First-principles data

Q: What does r2SCAN give for Th2Zn2In [Cmmm]?
A: The electrons per atom (filled shells, In 5s) is 1.2, the band centre from the Fermi level (filled shells, In 5s) is -5.43 eV, the electrons per atom (filled shells, In 5p) is 2.2 and the band centre from the Fermi level (filled shells, In 5p) is -1.79 eV.

Q: What does r2SCAN give for RbOs2O6 [Fd-3m]?
A: The electrons per atom (filled shells, Rb 4p) is 6.0, the band centre from the Fermi level (filled shells, Rb 4p) is -10.60 eV, the electrons per atom (filled shells, Os 5d) is 5.2, the band centre from the Fermi level (filled shells, Os 5d) is -5.00 eV, the electrons per atom (filled shells, O 2p) is 4.8 and the band centre from the Fermi level (filled shells, O 2p) is -4.51 eV.